Computed values

Q: What does PBEsol+DMFT give for the (100) surface of Ni6SnTe2 (space group I4mm) (3.7 Å film)?
A: The electronic specific heat coefficient is 40.392 mJ/(mol K²).

Q: What does r2SCAN give for CrMnSb2 (space group P-3m1)?
A: The energy above hull (E_hull) is 5 meV per atom, the cohesion energy is 3.14 eV atom⁻¹, the D(EF) is 0.36 per eV per atom, the unrenormalised electronic heat capacity coefficient is 3.36 mJ/(mol K²), the density is 6.71 g/cm3 and the formation energy with SOC is -0.186 eV atom⁻¹.

Task: estimate the r2SCAN result for CaZnGa (space group P-6m2).
Answer: energy above hull (E_hull) 23 meV per atom, cohesion energy 2.60 eV atom⁻¹, D(EF) 0.38 per eV per atom, unrenormalised electronic heat capacity coefficient 2.64 mJ/(mol K²) and density 4.59 g/cm3

Task: estimate the r2SCAN result for luzonite-type InGa3P4 (space group P-43m).
Answer: mean atomic volume Vat (T = 300 K) 21.71 Å³/atom, mass density at 300 K 4.28 g/cm3, bulk modulus without zero-point or thermal effects 82 GPa, bulk modulus K at T = 0 K 80 GPa, bulk modulus K at T = 300 K 80 GPa and Cp at 300 K 176.8 J/(mol K)

Task: estimate the r2SCAN result for SnSi3O8 (space group P2/m).
Answer: softest optical mode frequency at q = 0 (negative if unstable) 181.2 cm⁻¹, isotropically averaged linear thermal expansion coefficient (TEC) at 300 K 3.967 ppm/°C, macroscopic Grüneisen parameter at 300 K 1.159, constant-pressure heat capacity at 300 K 183.8 J/(mol K) and standard entropy at 298.15 K 130.6 J/(mol K)

Task: estimate the PBEsol+DMFT result for vanadium(IV) oxide (VO2) (space group Pa-3) (at the lattice parameters of SnO2).
Answer: electronic specific heat coefficient 119.40 mJ/(mol K²)

Task: estimate the PBEsol+DMFT result for NbPt (space group Pmma).
Answer: electronic specific heat coefficient 3.970 mJ/(mol K²)

Task: estimate the r2SCAN result for Pt5InSi (space group P4/mmm).
Answer: energy above hull (E_hull) 0.0 meV per atom, cohesion energy 5.67 eV atom⁻¹, D(EF) 0.42 per eV per atom, unrenormalised electronic heat capacity coefficient 6.86 mJ/(mol K²), density 16.69 g/cm3 and formation energy with SOC -0.560 eV atom⁻¹

Q: What does PBEsol+DMFT give for Mg2CrN3 (space group C2/c)?
A: The electronic specific heat coefficient is 50.574 mJ/(mol K²).

Q: What does PET-OMat, harmonic, at constant volume, on a structure that the potential relaxed and DFT didn't give for Ba2CuCoN2 (space group P2_1/c)?
A: The harmonic heat capacity at 298 K by a learned potential is 129.6 J/(mol K).

Q: What does PBEsol+DMFT give for Co2CuAl (space group Fmmm)?
A: The electronic specific heat coefficient is 43.32 mJ/(mol K²).

Task: estimate the r2SCAN result for La2Ir (space group Pnma).
Answer: energy above hull (E_hull) 0.0 meV per atom, cohesion energy 5.68 eV atom⁻¹, D(EF) 0.72 per eV per atom, unrenormalised electronic heat capacity coefficient 5.13 mJ/(mol K²), density 7.70 g/cm3 and formation energy with SOC -0.657 eV atom⁻¹